Simulation summary

DFT (PBE) predicts that TaMoN2 (P-3m1) has a cell volume of 41.69 Å³, a number of atoms in the cell of 4 and a volume per atom of 10.42 Å³.
MACE-MPA-0 (machine-learned potential) gives NbVC2 (R-3m) a cell volume (hexagonal axes) of 123.1 Å³ and a number of formula units Z of 3.
BLYP gives Ba2Au3Ga (Pmm2, No. 25) a cell volume of 181.9 Å³, a number of atoms in the cell of 6 and a volume per atom of 30.31 Å³.
r2SCAN meta-GGA predicts that Ga3Al3O8 (Cm, No. 8) has a cell volume of 336.3 Å³ and a number of atoms in the cell of 28.
PET-OMAD-S+D3(BJ) (machine-learned potential) predicts that AlCl3 (C2/m, No. 12) has a cell volume of 337.7 Å³, a number of atoms in the cell of 16 and a volume per atom of 21.11 Å³.
r2SCAN meta-GGA predicts that YPdCu (P-6m2) has a cell volume (Z = 1) of 57.54 Å³.
r2SCAN+SOC gives Sc4Ir3 (R-3m) a cell volume (hexagonal axes, 21 atoms) of 390.1 Å³ and a volume per atom of 18.58 Å³.
MS-PBEl predicts that Ba2LiAg3Sn4 (P-4m2) has a cell volume of 266.4 Å³, a number of formula units Z of 1 and a volume per atom of 26.64 Å³.
DFT (PBE) predicts that ScCuS2 (P3m1, No. 156) has a cell volume of 73.42 Å³ and a number of formula units Z of 1.
r2SCAN meta-GGA predicts that CaRu2 (Cmcm, No. 63) has a cell volume of 422.6 Å³ and a number of formula units Z of 8.
r2SCAN meta-GGA predicts that Nb2O (P-31m, No. 162) has a cell volume (9 atoms) of 123.0 Å³.
r2SCAN meta-GGA gives In2AlSb3 (P3m1, No. 156) a cell volume (6 atoms) of 199.4 Å³.
DFT-LDA gives ZrTaAlC (P63mc, No. 186) a cell volume (8 atoms) of 121.2 Å³ and a volume per atom of 15.15 Å³.
r2SCAN meta-GGA predicts that CsY2Br7 (Cmmm, No. 65) has a cell volume of 727.8 Å³, a number of atoms in the cell of 20 and a volume per atom of 36.39 Å³.
MACE-MPA-0 (machine-learned potential) gives Ta4Cr3WN4 (I4mm, No. 107) a cell volume of 273.9 Å³ and a number of atoms in the cell of 24.
MACE-MPA-0 (machine-learned potential) predicts that HfZrMo3Cr (R3m) has a cell volume (hexagonal axes) of 312.5 Å³ and a number of atoms in the cell of 18.
r2SCAN meta-GGA predicts that monoclinic Gd2O3 has a cell volume (Z = 6) of 433.9 Å³.
AM05 gives Mg3Zn3Se4Te2 (P3m1) a cell volume of 319.0 Å³, a number of atoms in the cell of 12 and a volume per atom of 26.59 Å³.
DFT-LDA predicts that Ba3Mg3In2Ga (P-62m) has a cell volume (Z = 1) of 269.7 Å³.
vdW-DF3-opt1 predicts that In3Ga2Al2N7 (I-4m2) has a cell volume of 358.2 Å³ and a number of atoms in the cell of 28.
DFT-LDA gives InZn2Sn (Fm-3m, No. 225) a cell volume of 313.8 Å³ and a number of atoms in the cell of 16.
SevenNet-l3i5 (machine-learned potential) gives SiGeS4O12 (P-1, No. 2) a cell volume of 245.2 Å³, a number of atoms in the cell of 18 and a volume per atom of 13.62 Å³.
GFN1-xTB (tight binding) gives InGaAl2P4 (Amm2, No. 38) a cell volume of 364.0 Å³ and a number of formula units Z of 2.
r2SCAN+D3(BJ) predicts that CdI2 (R-3m, No. 166) has a cell volume (hexagonal axes) of 327.1 Å³, a number of atoms in the cell of 9 and a volume per atom of 36.34 Å³.